DFT results

When Pd4Ag2Au5 [P-1] is calculated with r²SCAN, the volume per atom is 16.4 Å³/atom. We ran r²SCAN on Rb2CaCd2O4 [C2/m] and found that its volume per atom is 18.8 Å³/atom.